Formula & Symmetry & Functional & Remark & E − E(Cm ordering) [meV per atom] \\
\hline
ordered SnS1.5Se0.5 & P-1, No. 2 & rev-vdW-DF2 & doubtful: it relaxed to a cell whose proportions differ from the given one's by over 8% & -1.952 \\